{"formula": "Cu3SbTeS3", "sg": "Cm", "xc": "r2SCAN meta-GGA", "volume of the unit cell [Å³]": 341.0, "number of atoms in the cell": 16, "volume per atom [Å³]": 21.31}
{"formula": "Cd4Te5Zn", "sg": "Imm2", "xc": "MACE-MPA-0 (machine-learned potential)", "volume of the unit cell [Å³]": 705.3, "number of formula units Z": 2}
{"formula": "Au2S3", "sg": "Fdd2", "xc": "r2SCAN+rVV10", "volume of the unit cell [Å³]": 1020, "number of formula units Z": 8}
{"formula": "Ag4Si2Y", "sg": "Cmmm", "xc": "r2SCAN meta-GGA", "volume of the unit cell [Å³]": 253.1, "number of atoms in the cell": 14}
{"formula": "Ag8Ba16O32Sc7Y", "sg": "I4/mmm", "xc": "r2SCAN meta-GGA", "volume of the unit cell [Å³]": 2321, "number of atoms in the cell": 128}
{"formula": "C2HfZr2", "sg": "Immm", "xc": "DFT (PBEsol)", "volume of the unit cell [Å³]": 150.4, "number of atoms in the cell": 10, "volume per atom [Å³]": 15.04}
{"formula": "As2GaNi8", "sg": "Immm", "xc": "DFT (PBEsol)", "volume of the unit cell (Z = 2) [Å³]": 253.2}
{"formula": "Co3FeNi4", "sg": "Cm", "xc": "DFT (PBEsol)", "volume of the unit cell [Å³]": 167.8, "number of atoms in the cell": 16}
{"formula": "KS2Y", "sg": "R-3m", "xc": "PET-OMAD-S (machine-learned potential)", "volume of the unit cell (hexagonal axes, Z = 3) [Å³]": 300.0, "volume per atom [Å³]": 25.00}
{"formula": "CoNiAl2", "sg": "P4/mmm", "xc": "EAM (force field)", "volume of the unit cell [Å³]": 52.75, "number of atoms in the cell": 4}
{"formula": "O2Pb", "sg": "Pnma", "xc": "r2SCAN meta-GGA", "volume of the unit cell (Z = 4) [Å³]": 160.0}
{"formula": "B2GaN2P", "sg": "I-4m2", "xc": "AM05", "volume of the unit cell [Å³]": 114.3, "number of atoms in the cell": 12, "volume per atom [Å³]": 9.522}
{"formula": "IrNiRuSi3", "sg": "Pm", "xc": "r2SCAN meta-GGA", "volume of the unit cell (Z = 2) [Å³]": 152.2}
{"formula": "NbO6Pb2Sb", "sg": "Amm2", "xc": "DFT (PBEsol)", "volume of the unit cell [Å³]": 310.1, "number of formula units Z": 2, "volume per atom [Å³]": 15.51}
{"formula": "Al2GdPd5", "sg": "I4/mmm", "xc": "r2SCAN meta-GGA", "volume of the unit cell (Z = 2) [Å³]": 253.6}
{"formula": "Hf2As3", "sg": "P4/nmm", "xc": "r2SCAN+rVV10", "volume of the unit cell (Z = 2) [Å³]": 195.2}